Computed values

CeMgF6 [Fm-3m] | DD-r²SCANH with spin-orbit coupling | theoretical E_g: 9.58 eV
β-LiAl, under uniaxial strain of +1% in the [110] direction | r²SCAN (remark: doubtful: the k-mesh, or the interpolation on it, may be too coarse) | ρ(300 K): 38.1 μΩ·cm; vs measured: unstrained LiAl (NaTl type, Fd-3m): resistivity 10 μΩ cm (approximate value)
Sc2PI2 [R-3m] | vdW-DF3-opt2 | volume: 26.1 A^3/atom
α-PtO2 [P-3m1], start: r²SCAN | G0W0@r²SCAN | minimum direct G0W0 band gap (r2SCAN starting point): 3.34 eV | G₀W₀/r²SCAN gap difference E_g(direct) − E_g(fundamental): 0.56 eV
GeSiC2 [R3m], under biaxial strain of +1.6% in the (0001) plane | GGA-PBEsol | B_0: 161 GPa
YMn2As2 [P-3m1], transition: Néel | PBE linear response, Monte Carlo | antiferromagnetic ordering temperature T_N from linear-response exchange parameters: 429 K
Pb8S3Se5 [Pm], under biaxial strain of -1.6% in the (001) plane | GGA-PBEsol (remark: doubtful: the gap is so narrow that the bands may be inverted) | direction-averaged hole mass m_h (harmonic mean): 0.130 m_0
Na4IrGe [P4/nmm] | r²SCAN | ΔH_f: -0.19 eV atom⁻¹
as-grown Si:Ga (Ga concentration 10^19.3 cm⁻³, growth at 900 °C) | HSE (25% exact exchange in Si, 33% in Ge) | acceptor binding energy: 0.0513 eV
vacancy-ordered double perovskite Cs2TeCl6 | LAK (remark: doubtful: it includes the strain energy of another functional's geometry) | ΔH_f: -1.59 eV atom⁻¹
alpha-quartz-type AlPO4 | r²SCAN+rVV10 (remark: without LO-TO splitting) | top zone-centre optical mode: 1225 cm⁻¹
Co2GeO4 [Fd-3m], double counting: following, kelvin: 600 | PBEsol+DMFT at 600 K | magnetic-ion share of the DMFT DOS at the gap edge where that share is smaller (0 if gapless or if a wide band sets the gap): 0.0 % | DMFT lasting moment m averaged over the Co sites: 2.9 μ_B